Simulation summary

Compound	Space group	Functional	Result
CoCu2La6	P2_1/c	DFT-r2SCAN	energy above the convex hull 61 meV atom⁻¹; cohesive energy 4.05 eV per atom; electronic DOS g(EF) 0.95 per eV per atom; bare Sommerfeld coefficient 20.07 mJ/(mol K²); ρ_calc 6.30 g/cc
AuRh2Y	P4/mmm	DFT-r2SCAN	energy above the convex hull 52 meV atom⁻¹; cohesive energy 5.21 eV per atom; electronic DOS g(EF) 0.77 per eV per atom; bare Sommerfeld coefficient 7.24 mJ/(mol K²); ρ_calc 11.92 g/cc; spin-orbit-corrected formation energy per atom -0.611 eV per atom
Ag6InZn2	C2/c	DFT-r2SCAN	energy above the convex hull 47 meV atom⁻¹; cohesive energy 2.51 eV per atom; electronic DOS g(EF) 0.25 per eV per atom; bare Sommerfeld coefficient 5.31 mJ/(mol K²); ρ_calc 9.58 g/cc
AsGeLa4S2	P2/m	r²SCAN+rVV10	energy above the convex hull 13 meV atom⁻¹; cohesive energy 5.74 eV per atom; electronic DOS g(EF) 0.27 per eV per atom; bare Sommerfeld coefficient 5.04 mJ/(mol K²); ρ_calc 5.73 g/cc
Ba2NiSbO6	Fm-3m	r²SCAN+U	energy above the convex hull 66 meV atom⁻¹; electronic DOS g(EF) 0.52 per eV per atom; bare Sommerfeld coefficient 12.3 mJ/(mol K²); ρ_calc 6.89 g/cc; spin-orbit-corrected formation energy per atom -2.159 eV per atom
LaNi2Rh3	P6/mmm	DFT-r2SCAN	energy above the convex hull 6 meV atom⁻¹; cohesive energy 5.29 eV per atom; electronic DOS g(EF) 0.94 per eV per atom; bare Sommerfeld coefficient 13.26 mJ/(mol K²); ρ_calc 9.78 g/cc
As2La5Sb2	Cmce	r²SCAN+rVV10	energy above the convex hull 88 meV atom⁻¹; cohesive energy 5.08 eV per atom; electronic DOS g(EF) 0.89 per eV per atom; bare Sommerfeld coefficient 18.99 mJ/(mol K²); ρ_calc 6.55 g/cc; spin-orbit-corrected formation energy per atom -1.433 eV per atom
Y3NiIn3Ga2	P-62m	DFT-r2SCAN	energy above the convex hull 0.0 meV atom⁻¹; cohesive energy 4.02 eV per atom; electronic DOS g(EF) 0.28 per eV per atom; bare Sommerfeld coefficient 5.85 mJ/(mol K²); ρ_calc 6.94 g/cc
MgTiCu4Ga2	P4/mmm	DFT-r2SCAN	energy above the convex hull 60 meV atom⁻¹; cohesive energy 3.66 eV per atom; electronic DOS g(EF) 0.28 per eV per atom; bare Sommerfeld coefficient 5.20 mJ/(mol K²); ρ_calc 7.17 g/cc
Ga2La5	C2/c	DFT-r2SCAN	energy above the convex hull 44 meV atom⁻¹; cohesive energy 4.01 eV per atom; electronic DOS g(EF) 0.87 per eV per atom; bare Sommerfeld coefficient 14.42 mJ/(mol K²); ρ_calc 5.96 g/cc
Pd3Ru3V2	Pmmm	DFT-r2SCAN	energy above the convex hull 113 meV atom⁻¹; cohesive energy 5.19 eV per atom; electronic DOS g(EF) 0.68 per eV per atom; bare Sommerfeld coefficient 12.72 mJ/(mol K²); ρ_calc 10.92 g/cc
Ge4IrRh	C2/c	DFT-r2SCAN	energy above the convex hull 73 meV atom⁻¹; cohesive energy 4.93 eV per atom; electronic DOS g(EF) 0.39 per eV per atom; bare Sommerfeld coefficient 5.58 mJ/(mol K²); ρ_calc 9.46 g/cc; spin-orbit-corrected formation energy per atom -0.242 eV per atom
Nb6RhW	Pm-3	DFT-r2SCAN	energy above the convex hull 42 meV atom⁻¹; cohesive energy 6.64 eV per atom; electronic DOS g(EF) 0.83 per eV per atom; bare Sommerfeld coefficient 15.60 mJ/(mol K²); ρ_calc 10.07 g/cc; spin-orbit-corrected formation energy per atom -0.136 eV per atom
Cr2Pt9Ge	P4/mmm	DFT-r2SCAN	energy above the convex hull 40 meV atom⁻¹; cohesive energy 5.46 eV per atom; electronic DOS g(EF) 1.05 per eV per atom; bare Sommerfeld coefficient 29.8 mJ/(mol K²); ρ_calc 17.89 g/cc; spin-orbit-corrected formation energy per atom -0.275 eV per atom
CoCuS4	P2_1/c	DFT-r2SCAN	energy above the convex hull 35 meV atom⁻¹; cohesive energy 3.72 eV per atom; electronic DOS g(EF) 0.33 per eV per atom; bare Sommerfeld coefficient 4.68 mJ/(mol K²); ρ_calc 4.63 g/cc
F8NaSrZn2	I-4	DFT-r2SCAN	energy above the convex hull 74 meV atom⁻¹; cohesive energy 3.86 eV per atom; electronic DOS g(EF) 0.67 per eV per atom; bare Sommerfeld coefficient 19.1 mJ/(mol K²); ρ_calc 4.01 g/cc